DFT results

DFT (r2SCAN) predicts that ZnAl₄As₄S in R3m has a formation enthalpy of -0.69 eV atom⁻¹.

hybrid DFT (HSE06) predicts that SnGe₅S₂Te₄ in Cm has a formation enthalpy of -0.10 eV atom⁻¹.